Computed values

TiLa3Sb5 (P63/mcm, No. 193)
functional: r2SCAN+rVV10
wavelength (dip in reflectance): 480 nm
reflectance (dip in reflectance): 45 %

Sc2Au2Sn (P4/mbm)
functional: r2SCAN meta-GGA
wavelength (dip in reflectance): 540 nm
reflectance (dip in reflectance): 57 %

AuCuSc2 (Fm-3m, No. 225)
functional: r2SCAN meta-GGA
wavelength (dip in reflectance): 520 nm
reflectance (dip in reflectance): 25 %

CaLa2CBi (P4/mmm)
functional: r2SCAN+rVV10
wavelength (dip in reflectance): 720 nm
reflectance (dip in reflectance): 28 %